Simulation summary

crystal  symmetry  method  result
Sc5GaAs6  P4/mmm  PET-OMAD-S (machine-learned potential)  unit cell volume (12 atoms) 238.3 Å³
Pt4Se3Br2  I-4m2, tetragonal  r2SCAN meta-GGA  conventional cell volume 427.3 Å³; number of formula units Z 2
CaH(NH2)  P212121, orthorhombic  r2SCAN meta-GGA  volume of the unit cell (Z = 4) 220.2 Å³
Ta2WMo3  Amm2, orthorhombic  PET-MAD-S 1.6 (machine-learned potential)  unit cell volume 197.2 Å³; number of formula units Z 2; volume per atom 16.44 Å³